DFT results

AlPt4Mg3 (P4/mmm) by r2SCAN -> cell volume V (Z = 1) 121.8 Å³, volume per atom 15.22 Å³
Al5NiCuCo2Ru (Amm2) by HSE06 -> conventional cell volume (Z = 2) 241.5 Å³
AgSnI3 (P1) by PBEsol (remark: doubtful) -> unit cell volume (5 atoms) 178.8 Å³, volume per atom 35.76 Å³
NbMnSi (P-62m) by revTPSS -> unit cell volume (Z = 3) 123.1 Å³, volume per atom 13.68 Å³
Si4CSn3 (Pm) by LDA -> conventional cell volume 167.8 Å³, number of formula units Z 1
Lu2Y2O (P4/mmm) by BEEF-vdW -> unit cell volume 118.2 Å³, number of atoms in the cell 5
hcp Pd (P63/mmc) by PBE -> unit-cell volume 30.80 Å³, number of atoms in the cell 2
Ca2PbY2O4(BO3)2 (P21/c) by r2SCAN -> cell volume V 415.8 Å³, number of formula units Z 2